Calculated properties

crystal & space group & functional & result \\
\hline
PtRhSi2Y & I-4m2, No. 119 & DFT (r2SCAN) & average atomic basin volume of yttrium from Bader analysis 14.6 Å3; average atomic basin volume of rhodium from Bader analysis 18.3 Å3; average atomic basin volume of platinum from Bader analysis 21.6 Å3; average atomic basin volume of silicon from Bader analysis 13.9 Å3 \\
Cu5Ga2Mg & P4/mmm, No. 123 & DFT (r2SCAN) & average atomic basin volume of magnesium from Bader analysis 5.2 Å3; average atomic basin volume of copper from Bader analysis 13.7 Å3; average atomic basin volume of gallium from Bader analysis 15.1 Å3 \\
Cs3Pa3ZrTe8 & R-3m & r2SCAN+rVV10 & average atomic basin volume of cesium from Bader analysis 39.5 Å3; average atomic basin volume of protactinium from Bader analysis 24.0 Å3; average atomic basin volume of zirconium from Bader analysis 17.1 Å3; average atomic basin volume of tellurium from Bader analysis 46.2 Å3 \\
As2BNaRb2 & C2/m, No. 12 & r2SCAN+rVV10 & average atomic basin volume of rubidium from Bader analysis 30.8 Å3; average atomic basin volume of sodium from Bader analysis 11.0 Å3; average atomic basin volume of boron from Bader analysis 16.8 Å3; average atomic basin volume of arsenic from Bader analysis 46.4 Å3 \\
Pb3Mn3(TeO6)(PO4)2 & P321 & r2SCAN+U & average atomic basin volume of lead from Bader analysis 23.9 Å3; average atomic basin volume of manganese from Bader analysis 11.8 Å3; average atomic basin volume of phosphorus from Bader analysis 2.9 Å3; average atomic basin volume of tellurium from Bader analysis 8.4 Å3; average atomic basin volume of oxygen from Bader analysis 15.4 Å3 \\
Au9Sr2Zn3 & C222, No. 21 & DFT (r2SCAN) & average atomic basin volume of strontium from Bader analysis 16.7 Å3; average atomic basin volume of gold from Bader analysis 22.0 Å3; average atomic basin volume of zinc from Bader analysis 13.1 Å3 \\
In2PdSr2 & C2/m, No. 12 & DFT (r2SCAN) & average atomic basin volume of strontium from Bader analysis 22.1 Å3; average atomic basin volume of palladium from Bader analysis 30.1 Å3; average atomic basin volume of indium from Bader analysis 37.3 Å3 \\
Mn3VS6 & R3 & DFT (r2SCAN) & average atomic basin volume of manganese from Bader analysis 10.1 Å3; average atomic basin volume of vanadium from Bader analysis 9.8 Å3; average atomic basin volume of sulfur from Bader analysis 23.0 Å3 \\
Mn11Si5 & Pm-3m, No. 221 & DFT (r2SCAN) & average atomic basin volume of manganese from Bader analysis 10.6 Å3; average atomic basin volume of silicon from Bader analysis 12.2 Å3 \\
BiHgI & C2/m, No. 12 & r2SCAN+rVV10 & average atomic basin volume of bismuth from Bader analysis 35.7 Å3; average atomic basin volume of mercury from Bader analysis 29.1 Å3; average atomic basin volume of iodine from Bader analysis 42.6 Å3 \\
CsH3Ni & P6_3/mmc, No. 194 & DFT (r2SCAN) & average atomic basin volume of cesium from Bader analysis 38.0 Å3; average atomic basin volume of nickel from Bader analysis 12.7 Å3; average atomic basin volume of hydrogen from Bader analysis 8.9 Å3 \\
K2(HF)4(HF2)F & P21/c & DFT (r2SCAN) & average atomic basin volume of potassium from Bader analysis 19.1 Å3; average atomic basin volume of hydrogen from Bader analysis 0.9 Å3; average atomic basin volume of fluorine from Bader analysis 17.3 Å3 \\
Co2Cr8CuFeS16 & R3m, No. 160 & DFT (r2SCAN) & average atomic basin volume of copper from Bader analysis 13.8 Å3; average atomic basin volume of cobalt from Bader analysis 13.0 Å3; average atomic basin volume of iron from Bader analysis 12.4 Å3; average atomic basin volume of chromium from Bader analysis 9.5 Å3; average atomic basin volume of sulfur from Bader analysis 22.3 Å3 \\
LaO3Tm & Pnma, No. 62 & DFT (r2SCAN) & average atomic basin volume of lanthanum from Bader analysis 18.7 Å3; average atomic basin volume of thulium from Bader analysis 11.9 Å3; average atomic basin volume of oxygen from Bader analysis 14.3 Å3 \\
K3NaH4 & Cmmm & DFT (r2SCAN) & average atomic basin volume of potassium from Bader analysis 23.1 Å3; average atomic basin volume of sodium from Bader analysis 11.6 Å3; average atomic basin volume of hydrogen from Bader analysis 20.6 Å3 \\
La3In & I4/mmm & DFT (r2SCAN) & average atomic basin volume of lanthanum from Bader analysis 30.2 Å3; average atomic basin volume of indium from Bader analysis 39.4 Å3 \\
Ba5BrO15Re3 & P6_3cm, No. 185 & DFT (r2SCAN) & average atomic basin volume of barium from Bader analysis 23.7 Å3; average atomic basin volume of rhenium from Bader analysis 10.4 Å3; average atomic basin volume of oxygen from Bader analysis 14.9 Å3; average atomic basin volume of bromine from Bader analysis 37.7 Å3 \\
Ba2Pt & R-3m, No. 166 & r2SCAN+rVV10 & average atomic basin volume of barium from Bader analysis 44.8 Å3; average atomic basin volume of platinum from Bader analysis 43.6 Å3 \\
Co4In6Sr & Fmm2, No. 42 & DFT (r2SCAN) & average atomic basin volume of strontium from Bader analysis 19.1 Å3; average atomic basin volume of cobalt from Bader analysis 15.2 Å3; average atomic basin volume of indium from Bader analysis 24.3 Å3 \\
P2N6H10S & P21/c & r2SCAN+rVV10 & average atomic basin volume of phosphorus from Bader analysis 4.2 Å3; average atomic basin volume of nitrogen from Bader analysis 17.3 Å3; average atomic basin volume of hydrogen from Bader analysis 3.3 Å3; average atomic basin volume of sulfur from Bader analysis 31.8 Å3 \\
vanadium(II) phosphate & P2_1/c, No. 14 & r2SCAN+U & average atomic basin volume of vanadium from Bader analysis 12.0 Å3; average atomic basin volume of phosphorus from Bader analysis 2.8 Å3; average atomic basin volume of oxygen from Bader analysis 15.5 Å3 \\
PdS4Zr2 & Cm, No. 8 & DFT (r2SCAN) & average atomic basin volume of palladium from Bader analysis 19.5 Å3; average atomic basin volume of zirconium from Bader analysis 12.5 Å3; average atomic basin volume of sulfur from Bader analysis 26.1 Å3 \\
Ag5Au6Ge & Immm, No. 71 & DFT (r2SCAN) & average atomic basin volume of silver from Bader analysis 15.8 Å3; average atomic basin volume of gold from Bader analysis 19.1 Å3; average atomic basin volume of germanium from Bader analysis 15.6 Å3 \\
BaSn2S4 & Pnma & r2SCAN+rVV10 & average atomic basin volume of barium from Bader analysis 28.7 Å3; average atomic basin volume of tin from Bader analysis 21.4 Å3; average atomic basin volume of sulfur from Bader analysis 36.4 Å3 \\